compound, space group, case, method, remark, result, observed
KCoMn2Br8, P2/m, -, DFT-HSE06, -, magnitude of the largest Mn magnetic moment within atomic spheres 4.36 μB; magnitude of the largest Co magnetic moment within atomic spheres 2.67 μB, -
hexagonal AgSrP, P6₃/mmc, "Dy on the Ag site, in the growth environment that most promotes this defect", r2SCAN with HSE06 band edges, further charges may be stable, formation energy at the VBM for charge state +2 1.89 eV; formation energy at the VBM for charge state +1 2.76 eV; formation energy at the VBM for charge state 0 3.65 eV, -
triclinic MoNSeO₇, P1̄, -, r2SCAN+rVV10, -, E_f -1.10 eV atom⁻¹, -
orthorhombic Ba₄OSe₃, Pmm2, -, r2SCAN+rVV10, -, "Ba 5p orbital occupancy per atom 6.0; barium 5p band centre (filled states only, valence band top at zero) -11.92 eV; O 2p orbital occupancy per atom 5.4; oxygen 2p band centre (filled states only, valence band top at zero) -0.94 eV; Se 4p orbital occupancy per atom 5.4; selenium 4p band centre (filled states only, valence band top at zero) -0.97 eV", -
orthorhombic AuRb₃I₂, Immm, -, HSE03, -, theoretical band-gap energy 3.68 eV, -
orthorhombic TlI₃, Pnma, -, r2SCAN+rVV10, -, K/μ 2.61; longitudinal sound velocity vL 1.99 km/s; transverse sound velocity 1.00 km/s; average sound velocity 1.12 km/s; Debye temp. 98 K; amorphous limit of the lattice thermal conductivity 0.19 W/mK, -
triclinic K₂ZnSbS₄H, P1̄, "Cl on the S site, 2i Wyckoff site with reduced coordinates (0.01, 0.8, 0.29)", r2SCAN with HSE06 band edges, -, 300 K emission peak width (FWHM) for capture of a VBM hole by the 0 charge state 0.54 eV, -
trigonal SnAlLa, P3m1, -, DFT-r2SCAN, -, elastic stiffness constant C11 136 GPa; elastic stiffness constant C12 41.6 GPa; elastic stiffness constant C13 39.5 GPa; elastic stiffness constant C33 62.0 GPa; elastic stiffness constant C44 51.3 GPa; elastic stiffness constant C14 -13.0 GPa, -
orthorhombic NiAgSbS₃, P2₁2₁2₁, "Te on the Sb site, in the growth environment that most promotes this defect", r2SCAN with HSE06 band edges, -, formation energy at the VBM for charge state +1 0.46 eV; formation energy at the VBM for charge state 0 1.45 eV; formation energy at the VBM for charge state -1 2.65 eV, -
LiNbO3-type SnZnO₃, R3c, -, DFT-r2SCAN, -, εs 15.8, -
orthorhombic ScYS, Pmmn, -, DFT-r2SCAN, -, resistivity–mean free path product along the worst axis 44.3 ×10⁻¹⁶ Ω m², -
rhombohedral Si₅C₃, R3m, +1% strain applied along the [0001] axis, DFT-r2SCAN, -, lowest optical phonon frequency at Γ (imaginary shown as negative) 109.2 cm-1, -
K2MgSi3O8, P1, -, DFT-r2SCAN, -, E_hull 0.0 meV atom⁻¹; cohesive energy 5.74 eV atom⁻¹; density 2.57 g cm⁻³, K2MgSi3O8 (second phase formed on cooling): density 2.56 g/cm³
fcc Pd(100)/tetragonal LiOH(001) junction, -, -, r2SCAN+rVV10, -, minimum interfacial distance 2.25 Å; interface dipole (ID) 2.50 eV, -
rhombohedral Pt₇Sr₂BaB₂, R3̄m, -, DFT-r2SCAN, -, V/N 17.8 A^3/atom, -
monoclinic In₂AgLa₂, C2/m, -, DFT-r2SCAN, -, elastic stiffness constant C46 1.6 GPa, -
orthorhombic Zn₃Au₂Y₃, Cmcm, "(010) facet, 10.3 Å thick", r2SCAN+SOC, -, density of states N(E) averaged over approximately EF ± 0.2 eV 0.746 states/eV per atom, -
hexagonal CrH, P63/mmc, -, vdW-DF3-opt2, -, elastic stiffness c33 482 GPa; elastic stiffness c44 194 GPa; elastic stiffness c66 136 GPa, -
tetragonal ZnAgTi₂, P4/mmm, -, DFT-r2SCAN, -, Ti-3d N(EF) per eV per Ti atom 0.91; Ag-4d N(EF) per eV per Ag atom 0.078; Zn-3d N(EF) per eV per Zn atom 0.019, -
TiZrI₄, -, "neutral Ti antisite on the Zr site in a sheet, calculated in a cell of 36 atoms", HISS, doubtful, VBM depth below vacuum 4.52 eV, -
tetragonal Rh₂HoSi₂, I4/mmm, -, DFT-r2SCAN, -, elastic stiffness constant C11 278 GPa; elastic stiffness constant C12 138 GPa; elastic stiffness constant C13 102 GPa; elastic stiffness constant C33 284 GPa; elastic stiffness constant C44 96.6 GPa; elastic stiffness constant C66 136 GPa, -
trigonal In₂AgCsBr₈, P3̄, -, r2SCAN+rVV10 shifted to the HSE06 gap, -, zero-frequency electronic refractive index 1.90; high-frequency dielectric constant 3.61; real refractive index (589 nm) 1.96; double refraction at long wavelengths 0.023; optical anisotropy Δn (589 nm) 0.028; constringence 20, -
Er4Pt9Al24, P-1, -, DFT-r2SCAN, -, ⟨V_Bader⟩(Er) 16.1 Å3; ⟨V_Bader⟩(Pt) 37.9 Å3; ⟨V_Bader⟩(Al) 8.9 Å3, -
monoclinic TiCa₂SiSe₂O₁₂, C2, -, DFT-PBEsol, -, effective mass of electrons 0.73 m₀, -
tetragonal GaTlK₂O₄, I4̄, -, DFT-r2SCAN, -, E_f -1.56 eV atom⁻¹, -
tetragonal NbO₅As, P4/n, "missing O atom, 2c lattice site at (0.25, 0.25, 0.73) in reduced coordinates", r2SCAN with HSE06 band edges, further charges may be stable, 300 K emission peak width (FWHM) for capture of a VBM hole by the +1 charge state 0.62 eV, -
cubic GaCoFeV, F4̄3m, -, DFT-r2SCAN, doubtful, density of states N(E) averaged over approximately EF ± 0.2 eV 0.618 states/eV per atom; average band velocity magnitude at EF 2.095 10⁵ m/s; spin polarization near EF 57.29 %; highest spin magnetic moment among all atomic sites 1.139 μB, -
orthorhombic SnInZr, Cmcm, "(001) facet, 4.2 Å thick", v2-sregTM, doubtful, density of states N(E) averaged over approximately EF ± 0.2 eV 0.412 states/eV per atom, -
tetragonal Ir₄La₂GeSb₃, P4̄m2, -, DFT-r2SCAN, -, La 5d orbital occupancy per atom 2.2; centroid of the occupied La 5d PDOS (EF = 0) -2.69 eV; La 4f orbital occupancy per atom 0.2; centroid of the occupied La 4f PDOS (EF = 0) -1.95 eV; Ir 5d orbital occupancy per atom 8.2; centroid of the occupied Ir 5d PDOS (EF = 0) -3.04 eV, -
L12 Ir₃Hf, -, -, DFT-r2SCAN, -, rigidity modulus 167 GPa; elastic modulus (E) 423 GPa, -
tetragonal Sn₂InCs₂Br₇, I4/mmm, -, r2SCAN+rVV10, -, "Cs 5p orbital occupancy per atom 6.0; cesium 5p band centre (filled states only, valence band top at zero) -9.07 eV; In 5s orbital occupancy per atom 2.0; indium 5s band centre (filled states only, valence band top at zero) -4.60 eV; In 5p orbital occupancy per atom 0.5; Sn 5s orbital occupancy per atom 1.9", -
rhombohedral CsN₃, R3̄m, -, DFT (LDA), -, effective mass of electrons 0.74 m₀, -